Computed values

Rb3Ce3HfS8 (space group #166) by r²SCAN+rVV10 → magnetic moment per formula unit 1.00 μB
Mn2TiS4 (space group #12) by BEEF-vdW (remark: other calculations of this phase find no net moment) → magnetic moment per formula unit 5.92 μB
MnRhTe (space group #216) by hybrid DFT (HSE06) → magnetic moment per formula unit 4.23 μB
Sr2BrCl3 (space group Pn-3m) by r²SCAN+rVV10 → magnetic moment per formula unit 0.00 μB
bismuth diselenide (space group #12) by r²SCAN+rVV10 → magnetic moment per formula unit 0.00 μB
MgGaAl (space group #62) by DFT (r2SCAN) → magnetic moment per formula unit 0.00 μB
lanthanum copper oxytelluride (space group #129) by r²SCAN+rVV10 → magnetic moment per formula unit 0.00 μB
Hg3S2I2 (space group #166) by DFT (r2SCAN) → magnetic moment per formula unit 0.00 μB